{"compound": "BaAgAmS3", "space_group": "C2/m", "method": "r²SCAN+rVV10", "total magnetic moment [μB per formula unit]": 6.0}
{"compound": "MoBO3", "space_group": "R-3c", "method": "r2SCAN", "total magnetic moment [μB per formula unit]": 0.00}
{"compound": "MnCrP2", "space_group": "P63/mmc", "method": "PBEsol", "remark": "another spin order may be lower", "total magnetic moment [μB per formula unit]": 1.15}
{"compound": "LiBaI3", "space_group": "P21/m", "method": "r2SCAN", "total magnetic moment [μB per formula unit]": 0.00}
{"compound": "Cu4CrBr7", "space_group": "F-43m", "method": "r²SCAN+U", "total magnetic moment [μB per formula unit]": 3.0}
{"compound": "Cu2MnSiS3Te", "space_group": "Cm", "method": "LDA", "remark": "not the ground state", "total magnetic moment [μB per formula unit]": 5.00}
{"compound": "MgCr5Se8", "space_group": "F-43m", "method": "r2SCAN", "total magnetic moment [μB per formula unit]": 16.00}
{"compound": "RbCoNbSe3", "space_group": "P21/m", "method": "r2SCAN", "total magnetic moment [μB per formula unit]": 0.00}
{"compound": "TaVAu6", "space_group": "Cmmm", "method": "HSEsol", "remark": "another spin order may be lower", "total magnetic moment [μB per formula unit]": 2.23}
{"compound": "Na2EuPt2", "space_group": "P-3m1", "method": "PBE", "total magnetic moment [μB per formula unit]": 6.79}
{"compound": "ThCoC2", "space_group": "Amm2", "method": "r2SCAN", "total magnetic moment [μB per formula unit]": 0.00}
{"compound": "Li2Pt2Sn", "space_group": "P-1", "method": "r²SCAN+rVV10", "total magnetic moment [μB per formula unit]": 0.00}
{"compound": "NiAs-type CrTe", "space_group": "P63/mmc", "method": "LDA", "total magnetic moment [μB per formula unit]": 3.85}
{"compound": "CuCdAlTe3", "space_group": "Cm", "method": "r2SCAN", "total magnetic moment [μB per formula unit]": 0.00}
{"compound": "CaY3Zn2", "space_group": "P4/mmm", "method": "r2SCAN", "total magnetic moment [μB per formula unit]": 1.16}
{"compound": "α-Sr2VO4", "method": "r²SCAN+U+rVV10", "total magnetic moment [μB per formula unit]": 0.00}
{"compound": "KSi2N3", "space_group": "Cmc21", "method": "r²SCAN+rVV10", "total magnetic moment [μB per formula unit]": 0.00}
{"compound": "Fe2VO4", "space_group": "Imma", "method": "r2SCAN", "total magnetic moment [μB per formula unit]": 2.01}
{"compound": "LiNiBO3", "space_group": "C2/c", "method": "r²SCAN+U", "total magnetic moment [μB per formula unit]": 0.00}
{"compound": "LiSrH2Br", "space_group": "P4/nmm", "method": "r2SCAN", "total magnetic moment [μB per formula unit]": 0.00}
{"compound": "Nb6AgBi", "space_group": "Pm-3", "method": "r2SCAN", "total magnetic moment [μB per formula unit]": 0.00}
{"compound": "BaYMg17", "space_group": "R3m", "method": "r2SCAN", "total magnetic moment [μB per formula unit]": 0.00}
{"compound": "GdGa3O6", "space_group": "C2/m", "method": "HSE06", "remark": "another spin order may be lower", "total magnetic moment [μB per formula unit]": 7.0}
{"compound": "ZrB", "space_group": "R-3m", "method": "r²SCAN+rVV10", "total magnetic moment [μB per formula unit]": 0.00}
{"compound": "Cr2(TeO3)3", "space_group": "P63/m", "method": "r2SCAN", "total magnetic moment [μB per formula unit]": 0.00}
{"compound": "LaCrN2", "space_group": "Cmce", "method": "r2SCAN", "total magnetic moment [μB per formula unit]": 0.00}
{"compound": "CoIr2", "space_group": "Cmcm", "method": "r2SCAN", "total magnetic moment [μB per formula unit]": 0.00}
{"compound": "Fe2Co3Ge", "space_group": "P-3m1", "method": "HSE06", "total magnetic moment [μB per formula unit]": 11.00}
{"compound": "Mg4TeSe3", "space_group": "R-3m", "method": "r2SCAN", "total magnetic moment [μB per formula unit]": 0.00}
{"compound": "BaPdSc2O6", "space_group": "P-31m", "method": "r2SCAN", "total magnetic moment [μB per formula unit]": 0.00}
{"compound": "Nb2Ru6B", "space_group": "Fm-3m", "method": "r²SCAN+rVV10", "total magnetic moment [μB per formula unit]": 0.00}
{"compound": "Sr9Ir5O24", "space_group": "R-3c", "method": "r2SCAN", "total magnetic moment [μB per formula unit]": 0.00}